Simulation summary

Q: What does PBEsol give for a CaPtSiGe₂(100) slab (No. 107) (4.4 Å film)?
A: The computed band gap is 0.00 eV.

Q: What does HSE06 give for Zr₁₁VO₂₄ (No. 1)?
A: The computed band gap is 3.38 eV.

Q: What does HSE12s give for a potassium hexafluorophosphate(11-20) slab (No. 148) (11.0 Å film)?
A: The computed band gap is 10.45 eV.

Q: What does HSE06 give for C28H36S2 (P-1)?
A: The computed band gap is 3.46 eV.

Q: What does sX-LDA give for GaAlPAs (Pmm2)?
A: The computed band gap is 1.56 eV.

Q: What does HSE06 give for vanadium monoselenide (No. 166)?
A: The computed band gap is 2.35 eV.

Task: estimate the AM05 result for ZrTiZnGa (I-4m2).
Answer: computed band gap 0.00 eV

Task: estimate the HSE06 result for In₂Al₁₀AsP₇Sb₄ (No. 8).
Answer: computed band gap 0.77 eV

Q: What does r2SCAN give for L12 Ni₃Ge (-0.8% uniaxial strain along [111])?
A: The computed band gap is 0.00 eV.

Task: estimate the HISS result for HfCu₂Al (No. 194).
Answer: computed band gap 0.00 eV

Task: estimate the r2SCAN result for Ti₃SbN (No. 221).
Answer: computed band gap 0.00 eV

Task: estimate the r2SCAN+rVV10 result for YTc₆Si₂ (No. 139).
Answer: computed band gap 0.00 eV

Q: What does HSE03 give for TaTiZn₄ (No. 47) (on the lattice of ZrTiZn4)?
A: The computed band gap is 0.00 eV.

Task: estimate the HSE06 result for manganese tetraboride (No. 71) (spins up-up-down).
Answer: computed band gap 0.00 eV

Q: What does HSE06 give for Ca₂Ga₄Se₃S₅ (No. 6)?
A: The computed band gap is 3.32 eV.

Q: What does HSE06 give for LuMoO₄ (No. 13)?
A: The computed band gap is 1.64 eV.